Calculated properties

BaSn2As2 (R-3m) by hybrid DFT (HSE06) → calculated Eg 0.00 eV
Ti₃Fe₄Ga (P4/mmm), +4.5% isotropic strain within the (001) plane by hybrid DFT (HSE06) → calculated Eg 0.00 eV
MgTe (P4₂/mnm) by SCAN+rVV10 → calculated Eg 2.99 eV [experiment: MgTe (zincblende, F-43m): band gap = 3.4 eV (direct, low temperature)]
RuPt₈ (110) (I4/mmm), t_film = 11.7 Å by r²SCAN+SOC → calculated Eg 0.00 eV